Calculated properties

1. Z phase (CrNbN): r2SCAN percentage change in lattice constant a for a volume change of 1% 0.31, percent c-axis strain at 1% volumetric strain 0.38